Computed values

According to r2SCAN+rVV10, amorphous Si54B21Al16Y9 oxynitride with 47% N (remark: a learned potential made the glass) has a vibrational entropy at 300 K of 1.50 k_B per atom and a zero-point energy of 107 meV/atom.

According to r2SCAN+rVV10, CaCoB (P4/nmm) has an energy above hull of 0.0 meV/atom, a cohesive energy of 4.80 eV/atom, a states at Fermi level of 0.18 per eV per atom, an unenhanced Sommerfeld coefficient of 1.26 mJ/(mol K²) and a density of 3.59 g/cm³.

At the r2SCAN+U level, Ba1 Nd2 Ni1 O5 (Immm) shows an isochoric heat capacity (50 K) of 45.0 J/(mol K), an isochoric heat capacity (100 K) of 99.9 J/(mol K), an isochoric heat capacity (200 K) of 163.8 J/(mol K), an isochoric heat capacity (298 K) of 190.8 J/(mol K), an isochoric heat capacity (600 K) of 215.1 J/(mol K) and an isochoric heat capacity (1000 K) of 220.5 J/(mol K).

According to r2SCAN+rVV10, Ac1 As2 Au2 K1 (P-3m1) has an energy above hull of 0.0 meV/atom, a cohesive energy of 3.97 eV/atom, a states at Fermi level of 0.05 per eV per atom, an unenhanced Sommerfeld coefficient of 0.72 mJ/(mol K²), a density of 8.62 g/cm³ and a formation energy with spin-orbit coupling of -0.888 eV/atom.